Computed values

Formula, Space group, Method, Result
Ni₈Hf, I4/mmm, PET-OMat-S (machine-learned potential), cell volume V 210.3 Å³; number of formula units Z 2
BiAg₂, P6/mmm, PET-OMAD-S (machine-learned potential), volume of the unit cell (Z = 1) 63.92 Å³
PdRuGe₂, P2₁, PBE, cell volume (8 atoms) 120.8 Å³
w-aluminium nitride, -, r2SCAN, unit cell volume 41.52 Å³; number of formula units Z 2
Hg₃MgS₄, P4̄3m, HSE06, conventional cell volume 200.7 Å³; number of formula units Z 1
PbSrSO₆, P312, vdW-DF2, volume of the unit cell 130.9 Å³; number of atoms in the cell 9
Pt9Al2Ga, P-3m1, PBEsol, volume of the conventional unit cell 175.2 Å³; number of formula units Z 1
Ga₃YCa, Cmcm, r2SCAN, unit-cell volume (Z = 4) 456.8 Å³
Cd₃Be₂S₄Te, I4̄m2, r2SCAN, unit-cell volume (Z = 2) 443.2 Å³
Hf2ZnN, P63/mmc, r2SCAN, unit-cell volume (Z = 2) 124.2 Å³; volume per atom 15.53 Å³
Ni2ScGeO6, P1, r2SCAN+U, cell volume V (10 atoms) 99.70 Å³
MgScNi, Cmcm, r2SCAN+SOC, unit cell volume 208.6 Å³; number of formula units Z 4